First-principles data

Formula & Space group & Functional & Result \\
\hline
VPd & P2/m, monoclinic & GGA-PBEsol & conventional cell volume (2 atoms) 27.23 Å³; volume per atom 13.61 Å³ \\
Zr$_3$Ni$_4$Sb$_2$As$_2$ & I$\bar{4}$2m, tetragonal & r²SCAN & conventional cell volume 412.9 Å³; number of formula units Z 2 \\